Computed values

We ran PET-MAD-S 1.6 (machine-learned potential) on tetragonal Al₂CaIn₂SrTe₈ in P422 and found that its unit cell volume is 484.6 Å³ and its number of atoms in the cell is 14.
When monoclinic SrLa₂WO₇ (strontium lanthanum tungsten oxide) in P2₁/c is calculated with r²SCAN, the unit cell volume is 626.6 Å³ and the number of atoms in the cell is 44.
We ran PET-OMAD-S (machine-learned potential) on L12 Ag₃In and found that its unit cell volume (Z = 1) is 71.03 Å³.
When orthorhombic NNdO₅Ta₂ in Pnma is calculated with HSE06, the unit cell volume (Z = 4) is 458.3 Å³.
When tetragonal intermetallic MgSc₂Hf in P4/mmm is calculated with r²SCAN, the unit cell volume (Z = 1) is 93.68 Å³ and the volume per atom is 23.42 Å³.
We ran PBE+U on orthorhombic BaTi₂Mn₂O₉ (barium titanium manganese oxide) in Pmmn and found that its unit cell volume is 343.8 Å³ and its number of formula units Z is 2.
When orthorhombic SnCN₂H₅Br₃ in Amm2 is calculated with PBE+D3, the unit cell volume (Z = 2) is 425.6 Å³.
When cubic As₃Er₄Sb in Pm3̄m is calculated with r²SCAN+rVV10, the unit cell volume (8 atoms) is 198.4 Å³ and the volume per atom is 24.80 Å³.
When Hf2Si in P-62m is calculated with LDA, the unit cell volume is 162.5 Å³, the number of formula units Z is 3 and the volume per atom is 18.05 Å³.
We ran r²SCAN on tetragonal intermetallic V₄FeNi₁₅ in P4/mmm and found that its unit cell volume is 218.8 Å³, its number of formula units Z is 1 and its volume per atom is 10.94 Å³.
When monoclinic MgMnF₄ (magnesium manganese fluoride) in C2/c is calculated with r²SCAN+rVV10, the unit cell volume (Z = 4) is 269.4 Å³.
We ran r²SCAN on Ca2LaV2O7 in Cmc21 and found that its unit cell volume (48 atoms) is 577.0 Å³.
We ran WC on Rb2CuAuC4 in Pmmm and found that its unit cell volume (Z = 1) is 201.9 Å³.
We ran LAK on monoclinic Mg₆Se₅Te in C2/m and found that its unit cell volume (Z = 2) is 523.8 Å³.
We ran r²SCAN on tetragonal intermetallic Sc₂PdGa in P4/mmm and found that its unit cell volume (Z = 1) is 73.28 Å³.
We ran r²SCAN on tetragonal Nb₄Ni₁₄TlTe₂ (niobium nickel thallium telluride) in I4/mmm and found that its unit cell volume is 614.9 Å³ and its number of atoms in the cell is 42.
When monoclinic Hf₅MnAs₄ (hafnium manganese arsenide) in C2/m is calculated with SevenNet-l3i5 (machine-learned potential), the unit cell volume is 366.9 Å³, the number of formula units Z is 2 and the volume per atom is 18.34 Å³.
We ran PBEsol on tetragonal intermetallic MnNi₂Mg₃ in P4/mmm (remark: not the ground state) and found that its unit cell volume (Z = 1) is 87.14 Å³ and its volume per atom is 14.52 Å³.
We ran PBE on HfSi3O8 in P2 and found that its unit cell volume (Z = 1) is 107.1 Å³.
When Na5Al2 in R-3m is calculated with optB86b-vdW, the unit cell volume (hexagonal axes) is 552.4 Å³, the number of atoms in the cell is 21 and the volume per atom is 26.30 Å³.
When monoclinic Ge₄SSe₃ in Pm is calculated with r²SCAN+rVV10, the unit cell volume (8 atoms) is 184.5 Å³.
When tetragonal AsK₂Mg₂P in P4mm is calculated with PBEsol, the unit cell volume is 152.7 Å³ and the number of atoms in the cell is 6.
When tetragonal Br₄Cs₂I₂SrZn in I4/mmm is calculated with HSE06, the unit cell volume (Z = 2) is 780.2 Å³.
When monoclinic AsGa₃InSb₃ in Cm is calculated with r²SCAN+SOC, the unit cell volume (16 atoms) is 374.8 Å³ and the volume per atom is 23.42 Å³.